At the DFT-r2SCAN level, Li₄Ag₃CaF₁₂ [No. 204] shows a separation between the lowest conduction band and the next one of the same spin of 0.00 eV, a separation between the spin-up and spin-down conduction band minima of 3.54 eV, a m*_DOS,h of 49 m_e, a valence band effective density of states Nv at 300 K of 8.6e+21 cm⁻³, a ΔE to next VB (same spin) of 0.00 eV and an energy offset to the valence-band maximum of the other spin channel of 0.53 eV.